With DD-RSH-CAM, we obtain for Laᵢ in rhombohedral La₆MoO₁₂ (R3̄) (remark: further charges may be stable) a (+2/+3) charge transition level above the VBM of 2.90 eV, a (+2/+3) charge transition level below the CBM of 1.80 eV, a (+1/+2) charge transition level above the VBM of 3.51 eV and a (+1/+2) charge transition level below the CBM of 1.19 eV.

Calculations on Oᵢ in monoclinic Bi₁₄O₁₆(SeO₄)₅ (C2) with r²SCAN with HSE06 band edges (remark: further charges may be stable) yield a (0/+1) charge transition level above the VBM of 0.98 eV, a (0/+1) charge transition level below the CBM of 2.88 eV, a (−2/0) charge transition level above the VBM of 1.52 eV and a (−2/0) charge transition level below the CBM of 2.34 eV.